compound & symmetry & case & method & enthalpy of solution of O substituting for C [eV] & enthalpy of solution of O substituting for C at the solubility limit [eV] & misfit volume of substitutional oxygen on the carbon sublattice [Å³] \\
\hline
Ta$_{2}$W$_{2}$C$_{3}$ & I4/mmm & dilute limit of O doping & r2SCAN & -2.44 & 1.48 & 0.2 \\